DFT results

compound & space group & theory & remark & result \\
\hline
HfGa$_{2}$ & I4$_{1}$/amd & r2SCAN+SOC & The undoped crystal's own electrons and holes change the coefficient by 10 μV/K or more up to 10²¹ per cm³ at 300 K, up to 10²¹ at 600 K and up to 10²¹ at 900 K, and the second set's often at heavier doping and lower temperature too. Those values hang on the overlap, and on giving electrons and holes the same relaxation time. HSE06 gives these bands no gap & ratio of a-axis electrical conductivity to relaxation time at 300 K without doping 370 ×10¹⁸ per Ω m s; ratio of a-axis electrical conductivity to relaxation time at 600 K without doping 370 ×10¹⁸ per Ω m s; ratio of a-axis electrical conductivity to relaxation time at 900 K without doping 370 ×10¹⁸ per Ω m s; intrinsic σ/τ along c at 300 K 240 ×10¹⁸ per Ω m s; intrinsic σ/τ along c at 600 K 240 ×10¹⁸ per Ω m s; intrinsic σ/τ along c at 900 K 230 ×10¹⁸ per Ω m s \\
ScOI & C2/m & HSE & - & calculated direct gap E$_{g}$^dir 3.30 eV \\
BaSr$_{2}$CaSb$_{2}$O & I4mm & r2SCAN+rVV10 & - & u$_{rms}$,∥c(Sb, 298 K) 0.099 Å; rms thermal displacement of Sb atoms normal to the c axis at 298 K 0.103 Å; u$_{rms}$,∥c(O, 298 K) 0.121 Å; rms thermal displacement of O atoms normal to the c axis at 298 K 0.090 Å \\
Sc$_{3}$Co$_{8}$Al & R3m & r²SCAN & - & on-site magnetic moment m_Al -0.04 μB \\
tungsten sulfoselenide/Mo$_{0.75}$W$_{0.25}$S$_{2}$ bilayer & - & r2SCAN+rVV10 with HSE06 band edges & this method failed a lab check: barrier for holes & valence band discontinuity ΔE$_{v}$ (positive if higher in Mo$_{0.75}$W$_{0.25}$S$_{2}$) -0.237 eV \\
Y2C on diamond(110) & - & r2SCAN with HSE06 band edges & this method failed its lab check & n-type Schottky barrier height 4.04 eV; p-type Schottky barrier height 1.25 eV \\
C$_{17}$H$_{19}$IN$_{2}$O & P-1 & r2SCAN+rVV10 & - & calculated bandgap energy 2.29 eV \\
Tl2MnCrBr6 & I4/m & HSE & - & magnitude of the largest Mn magnetic moment within atomic spheres 4.52 μB; magnitude of the largest Cr magnetic moment within atomic spheres 3.58 μB \\